First-principles data

Q: What does r²SCAN give for Ti₂Cu (I4/mmm, no. 139)?
A: The conventional cell volume is 91.22 Å³, the number of formula units Z is 2 and the volume per atom is 15.20 Å³.

Task: estimate the r²SCAN result for ScHf₃Al₈ (R3m, no. 160).
Answer: unit cell volume (hexagonal axes, 36 atoms) 622.1 Å³

Q: What does r2SCAN+rVV10 give for C10H26IKN2O6 (P-1)?
A: The unit cell volume is 413.1 Å³ and the number of atoms in the cell is 46.

Task: estimate the GGA-PBEsol result for PbS₂ (Pnnm, no. 58).
Answer: cell volume (6 atoms) 163.9 Å³

Q: What does r²SCAN give for IrNiZn₆ (Pmm2, no. 25)?
A: The unit cell volume is 105.4 Å³ and the number of atoms in the cell is 8.

Task: estimate the rev-vdW-DF2 result for ZnTeSe2 (C2/m).
Answer: volume of the conventional unit cell (8 atoms) 191.8 Å³

Q: What does SevenNet-0 (machine-learned potential) give for HfZr2SnO8 (P-42m)?
A: The unit cell volume is 139.0 Å³, the number of formula units Z is 1 and the volume per atom is 11.59 Å³.

Task: estimate the r²SCAN result for BaZnOS (P6₃mc, no. 186).
Answer: volume of the conventional unit cell 171.8 Å³ and number of atoms in the cell 8

Q: What does r²SCAN give for BaC₈ (P6/mmm, no. 191)?
A: The conventional cell volume is 112.7 Å³ and the number of formula units Z is 1.

Q: What does PET-OMat-S+D3(BJ) (machine-learned potential) give for Mg₃Hg₃Se₅Te (P3m1, no. 156)?
A: The conventional cell volume (Z = 1) is 342.9 Å³ and the volume per atom is 28.58 Å³.

Task: estimate the r²SCAN result for Y₃Pt₄Ge₂ (C2/m, no. 12).
Answer: unit cell volume 356.4 Å³ and number of formula units Z 2

Q: What does r²SCAN give for AgTe₃ (Im-3m, no. 229)?
A: The unit cell volume (Z = 2) is 228.4 Å³.